DFT results

FeCH3PO3·H2O [P2_1] was studied in hybrid DFT (HSE06), where its electronic dielectric constant equals 2.51, its index of refraction equals 1.58, its birefringence equals 0.042, its sub-gap reflectivity R equals 0.051 and its αe equals 9.25 Å³ per formula unit.
Within DFT (r2SCAN), CaLaMgO6Ta [Pc] is found to have an electronic dielectric constant of 4.16, an ionic dielectric constant ε_ion of 19.8, an index of refraction of 2.04, a birefringence of 0.027, a sub-gap reflectivity R of 0.117 and an αe of 15.1 Å³ per formula unit.
α-GeMn2O4 was studied in hybrid DFT (HSE06), where its electronic dielectric constant equals 3.52, its index of refraction equals 1.88, its birefringence equals 0.082, its sub-gap reflectivity R equals 0.093 and its αe equals 9.33 Å³ per formula unit. Measurements on GeMn2O4 (high-pressure form, orthorhombic, Pbam) find a refractive index of 2.04 (mean index).
F4Na2Pd [P2_1/c] was studied in DFT (r2SCAN), where its electronic dielectric constant equals 2.35, its ionic dielectric constant ε_ion equals 2.97, its index of refraction equals 1.53, its birefringence equals 0.089, its sub-gap reflectivity R equals 0.044 and its αe equals 6.96 Å³ per formula unit.
Within r2SCAN+U and HSE06, MgInCrO4 [P4122] is found to have an electronic dielectric constant of 3.98, an ionic dielectric constant ε_ion of 5.58, an index of refraction of 1.99, a birefringence of 0.006, a sub-gap reflectivity R of 0.110 and an αe of 9.42 Å³ per formula unit.
Within hybrid DFT (HSE06), Ba3Ag2S4 [C2/m] is found to have an electronic dielectric constant of 5.42, an index of refraction of 2.33, a birefringence of 0.026, a sub-gap reflectivity R of 0.159 and an αe of 33.5 Å³ per formula unit.
F10Sr3Zr [Cmcm] was studied in DFT (r2SCAN) (remark: has imaginary modes), where its electronic dielectric constant equals 2.37, its index of refraction equals 1.54, its birefringence equals 0.030, its sub-gap reflectivity R equals 0.045, its αe equals 14.5 Å³ per formula unit and its maximum polar-mode LO frequency ωLO equals 597 cm^-1.
Within hybrid DFT (HSE06), SrBi5O9 [P1] is found to have an electronic dielectric constant of 5.68, an index of refraction of 2.38, a birefringence of 0.374, a sub-gap reflectivity R of 0.167 and an αe of 37.0 Å³ per formula unit.